Simulation summary

* tantalum niobium carbide TaNb$_{5}$C$_{4}$ [C2/m]: r²SCAN magnetic moment per formula unit 0.00 μB
* copper indium iodide Cu$_{3}$InI$_{6}$ [P31m]: r2SCAN+rVV10 total magnetic moment 0.00 μB/formula unit